First-principles data

With DFT-r2SCAN, we obtain for BaCaRe2N4 (P4/mmm) a volume of the unit cell of 115.5 Å³ and a number of formula units Z of 1.

Calculations on MgSc2Ta (Cmmm) with DFT-r2SCAN yield a volume of the unit cell (Z = 2) of 175.0 Å³.